| crystal | space group | method | result |
|---|---|---|---|
| Co10AgPd3 intermetallic | Pm | PBE | unit-cell volume 175.5 Å³; number of formula units Z 1; volume per atom 12.54 Å³ |
| cesium indium hydride CsInH4 | F-43m | r2SCAN | unit-cell volume (24 atoms) 553.2 Å³ |
| Hf3RuCN3 | Pm-3m | SG4 | unit-cell volume 89.38 Å³; number of formula units Z 1 |
| tin germanide SnGe5 | P2_1/m | GFN1-xTB (tight binding) | unit-cell volume 306.0 Å³; number of atoms in the cell 12 |
| FeNi6Pt2 intermetallic | C2/m | r2SCAN | unit-cell volume 213.8 Å³; number of formula units Z 2 |
| NpAsTe | P4/nmm | PET-OMat-S (machine-learned potential) | unit-cell volume (Z = 2) 152.0 Å³ |
| Hf3Rh2Cu intermetallic | P4/mmm | r2SCAN | unit-cell volume (6 atoms) 102.2 Å³; volume per atom 17.04 Å³ |
| bismuth aluminum gallium oxide Bi2AlGaO6 | Cm | revPBE0 | unit-cell volume (20 atoms) 257.3 Å³ |
| ZnAgGaSe2S | P1 | PBEsol | unit-cell volume (Z = 2) 270.1 Å³ |
| rubidium copper telluride RbCuTe | P6_3/mmc | PBEsol | unit-cell volume 180.0 Å³; number of formula units Z 2 |
| Hf6ON | P-31c | r2SCAN | unit-cell volume 275.8 Å³; number of atoms in the cell 16 |
| zirconium tin oxide ZrSnO4 | I-4m2 | TM | unit-cell volume (12 atoms) 171.1 Å³ |
| Co3Pt2Ni3 intermetallic | Pm | EAM (force field) | unit-cell volume (Z = 1) 95.65 Å³ |
| Mg4HfAl3B4 | P-6m2 | r2SCAN | unit-cell volume (12 atoms) 175.8 Å³ |
| Li2PbGeCl6 | R3 | r2SCAN+rVV10 | unit-cell volume (hexagonal axes, 30 atoms) 708.9 Å³; volume per atom 23.63 Å³ |
| alpha-tungsten disilicide | - | PBE | unit-cell volume (Z = 2) 82.06 Å³ |